Task: estimate the PBEsol result for HfTiAuN (Cmcm).
Answer: unit-cell volume 224.7 Å³ and number of atoms in the cell 16

Q: What does r2SCAN give for IrRu₂V (Cmcm)?
A: The cell volume V is 217.1 Å³ and the number of atoms in the cell is 16.

Q: What does LDA give for VPtS2Se2 (C2/m)?
A: The volume of the conventional unit cell is 222.2 Å³ and the number of formula units Z is 2.

Q: What does r2SCAN give for AlCo₂Nb (P4/mmm)?
A: The volume of the unit cell (4 atoms) is 52.76 Å³.

Task: estimate the r2SCAN result for tetragonal LaC2 (I4/mmm).
Answer: unit cell volume 102.8 Å³ and number of atoms in the cell 6

Q: What does optB86b-vdW give for Al₂Mg₂S₅ (P3̄m1)?
A: The unit cell volume (9 atoms) is 179.6 Å³ and the volume per atom is 19.96 Å³.

Task: estimate the BEEF-vdW result for Zn₄NiPt₅ (P4/mmm).
Answer: volume of the unit cell (Z = 1) 146.6 Å³

Task: estimate the r2SCAN result for Fe₉Nb₂Sc (R3̄m).
Answer: volume of the unit cell (hexagonal axes, 36 atoms) 489.6 Å³ and volume per atom 13.60 Å³

Q: What does r2SCAN give for Sn₂ZnBa₂ (C2/m)?
A: The unit cell volume is 696.0 Å³ and the number of atoms in the cell is 20.

Task: estimate the r²SCAN+U result for Sr4Cu6F19 (I23).
Answer: unit-cell volume 738.9 Å³, number of atoms in the cell 58 and volume per atom 12.74 Å³

Task: estimate the r2SCAN result for HgBiS₂Br (C2/m).
Answer: unit cell volume (Z = 4) 525.8 Å³

Task: estimate the PBEsol result for BaSrAu (P2/m).
Answer: conventional cell volume 262.8 Å³ and number of formula units Z 2

Q: What does BEEF-vdW give for La₂AsSe (P4/mmm)?
A: The cell volume V (4 atoms) is 117.5 Å³ and the volume per atom is 29.39 Å³.

Task: estimate the PBEsol result for AlGa₃BAs₅ (Imm2).
Answer: unit-cell volume (20 atoms) 415.7 Å³ and volume per atom 20.78 Å³

Q: What does PBEsol give for H-form P₄O₁₀ (remark: it relaxed far from the starting structure)?
A: The cell volume V (hexagonal axes, 84 atoms) is 1522 Å³ and the volume per atom is 18.12 Å³.

Task: estimate the r2SCAN result for AlGaIrCa (C2/m).
Answer: unit cell volume 315.3 Å³ and number of formula units Z 4

Q: What does r2SCAN give for Sr₂OSe (Pmmn)?
A: The conventional cell volume (Z = 2) is 197.3 Å³.

Task: estimate the LDA result for Mg₂SSe (R3̄m).
Answer: conventional cell volume (hexagonal axes) 219.0 Å³ and number of formula units Z 3

Q: What does HSE06 give for Ga2Al4O9 (P-3c1)?
A: The unit cell volume (Z = 2) is 265.5 Å³ and the volume per atom is 8.850 Å³.

Task: estimate the HSE06 result for BiKO₂ (C2/c).
Answer: volume of the unit cell 315.5 Å³ and number of formula units Z 4

Task: estimate the r2SCAN result for NiScP (Pnma).
Answer: cell volume (Z = 4) 166.0 Å³

Task: estimate the PBEsol result for Ti3NbSi2 (Cmmm).
Answer: volume of the conventional unit cell 181.2 Å³, number of atoms in the cell 12 and volume per atom 15.10 Å³

Q: What does r²SCAN+rVV10 give for Ga₃S₄ (P4̄3m)?
A: The unit-cell volume is 154.0 Å³, the number of formula units Z is 1 and the volume per atom is 22.00 Å³.

Task: estimate the r2SCAN result for Ta10Au (I4/mmm).
Answer: volume of the unit cell 395.1 Å³, number of formula units Z 2 and volume per atom 17.96 Å³

Task: estimate the LDA result for La₃CSb (Pm3̄m).
Answer: unit cell volume 133.3 Å³, number of formula units Z 1 and volume per atom 26.66 Å³

Q: What does LDA give for Zn2InAlO5 (P63/mmc)?
A: The cell volume V is 199.3 Å³ and the number of atoms in the cell is 18.

Task: estimate the PBEsol result for NiPdSi₄ (R3̄m).
Answer: volume of the conventional unit cell (hexagonal axes) 260.9 Å³ and number of formula units Z 3

Q: What does GFN1-xTB (tight binding) give for C (R3̄m)?
A: The conventional cell volume (hexagonal axes) is 104.4 Å³ and the number of atoms in the cell is 12.

Task: estimate the optB86b-vdW result for Li₄K₂O₃ (I4/mmm).
Answer: unit cell volume (Z = 2) 206.6 Å³

Q: What does PBE+D2 give for CaNa₂NI (P4/mmm)?
A: The unit cell volume is 109.0 Å³ and the number of atoms in the cell is 5.

Q: What does r2SCAN give for SnCdGePAs (P1)?
A: The unit cell volume (5 atoms) is 120.7 Å³.

Task: estimate the r2SCAN result for SnPtLu (P6̄2m).
Answer: unit cell volume 187.2 Å³, number of formula units Z 3 and volume per atom 20.80 Å³